Within r²SCAN, NNi2V3 (P4132) is found to have an avg. Bader vol. (V) of 9.5 Å^3, an avg. Bader vol. (Ni) of 13.3 Å^3 and an avg. Bader vol. (N) of 9.2 Å^3. Within r²SCAN, TaZn3 (Pm-3m) is found to have a real relative permittivity (n² − k²) at 633 nm of 3.7 and an imaginary part of the dielectric function at 633 nm of 11. Within HSE, Ga2LaRh2 (P4/nmm) is found to have a calculated band gap of 0.00 eV. C4NbV3 (Pm-3m) was studied in GFN1-xTB (tight binding), where its aggregate compressional wave velocity V_P equals 7.481 km/s, its shear sound speed (polycrystalline) equals 4.056 km/s and its Debye temperature from elastic constants equals 652.4 K. Within rev-vdW-DF2, Li3Te4V (P-43m) is found to have an electron effective mass of 1.55 m_0. Within r2SCAN+rVV10, As4Ba3Ga2 (C2/m) is found to have a closest Ga–As contact distance of 2.40 Å and a closest Ba–As contact distance of 3.18 Å. Within r²SCAN, HLuPb (P-6m2) is found to have a V_zz at the H nucleus of -0.72 ×10²¹ V/m², a H-site field-gradient asymmetry parameter of 0.00, an absolute value of the nuclear quadrupole coupling constant of hydrogen of 0.050 MHz and a highest pure quadrupole resonance frequency of hydrogen of 0.037 MHz. Within GGA-PBEsol, the AlCu2Ta (110) surface (P4/mmm) (d_slab = 4.0 Å) (remark: doubtful) is found to have a density of states within about 0.2 eV of the Fermi energy of 0.734 states/eV per atom. Zr on Sc's site in calcite-type ScBO3 (R-3c) (in the growth that favours it most) was studied in r2SCAN with HSE06 band edges (remark: further charges may be stable), where its defect formation energy with E_F halfway between the VBM and CBM equals -0.61 eV. Within r²SCAN, K2SnTe3O12 (R-3m) is found to have a formation energy relative to the convex hull of 0.0 meV per atom, a cohesive energy of the solid of 3.97 eV/atom, a volumetric mass density of 4.86 g/cm³ and a ΔE_f with SOC of -1.413 eV/atom. cubic Laves phase Mg2Th was studied in r²SCAN, where its ε″ (interband, 0.5 eV) equals 117, its ε″ (interband, 0.75 eV) equals 83, its ε″ (interband, 1 eV) equals 38, its ε″ (interband, 1.25 eV) equals 37, its ε″ (interband, 1.5 eV) equals 35 and its ε″ (interband, 2 eV) equals 30. Within r²SCAN, Zr4TlC2 (Cmcm) is found to have a fraction of the positive contribution to thermal expansion canceled by modes with negative Grüneisen parameters at room temperature (r2SCAN) of 0.00 % and a r2SCAN full-QHA average linear CTE at room temperature of 7.3 10⁻⁶/K. CuSb2Ti6 (P-62m) was studied in r²SCAN, where its closest Ti–Cu contact distance equals 2.47 Å and its closest Ti–Sb contact distance equals 2.80 Å. Within r2SCAN + SOC, Tl3Cd2MnCl9 (P-3m1) is found to have a magnetic anisotropy constant K of 0.0032 MJ/m³ and a magneto-crystalline anisotropy energy E_MCA of 0.0079 meV per magnetic atom. Within r²SCAN, CaCoP (P4/nmm) is found to have a Curie temp. of 119 K, a mean-field estimate of the ordering temperature of 161 K, a paramagnetic Curie–Weiss temperature of 161 K and a magnon bandwidth W of 252 meV. AgBi2LiO4 (Iba2) was studied in optB86b-vdW, where its net spin moment equals 0.00 μB/atom. AlAu4Ti (C2/m) was studied in r²SCAN, where its wavelength at the reflectance minimum equals 450 nm and its reflectance at the dip equals 50 %. the Co2Cu3Se4 (111) surface (P-42m) was studied in r²SCAN, where its surface energy γ equals 0.39 J/m². Within r2SCAN + SOC, Fe2MnV3 (P4/mmm) is found to have a magnetic anisotropy constant K of 0.065 MJ/m³, a magneto-crystalline anisotropy energy E_MCA of 0.0053 meV per magnetic atom, a μ₀H_K of 0.59 T, a hardness parameter κ of 1.02, a theoretical limit of the magnetic energy product (BH)_max of 16 kJ/m³ and a spin-only magnetisation of 0.28 T. Within r2SCAN+U, MnNbO6Sr2 (C2/c) is found to have an avg. Bader vol. (Sr) of 15.8 Å^3, an avg. Bader vol. (Mn) of 7.7 Å^3, an avg. Bader vol. (Nb) of 8.7 Å^3 and an avg. Bader vol. (O) of 12.9 Å^3. Within r2SCAN+rVV10, harmonic, LuCdAsSe (P3m1) is found to have a minimum optical phonon frequency at q = 0 (r2SCAN, imaginary given as negative) of 69 cm-1, a highest q = 0 phonon frequency from the analytic part of the r2SCAN dynamical matrix of 203 cm-1, a min. cell-doubling phonon freq. (r2SCAN, imaginary as negative) of 19 cm-1, a frequency of the most unstable phonon mode from r2SCAN (negative, or 0 if all modes are stable) of 0 cm-1, a highest r2SCAN phonon frequency of 229 cm-1 and an average phonon frequency (r2SCAN) of 125 cm-1. Ag5CuPt2 (I4/mmm) was studied in r2SCAN+D3(BJ)-ATM+SOC, where its volume per atom equals 15.8 Å³ per atom. Within r2SCAN+rVV10, Cr2GaMnTe6 (R3) is found to have a formation energy from the elements of -0.35 eV/atom. Cs2GdI6Li (Fm-3m) was studied in r2SCAN+rVV10 shifted to the HSE06 gap, where its direct-transition absorption onset at α = 10 × 10⁴ cm⁻¹ equals 4.84 eV, its 589 nm absorption coefficient due to k-conserving transitions equals 0.00 per μm and its photovoltaic efficiency limit of a 0.5 μm film from direct optical transitions equals 0.2 %.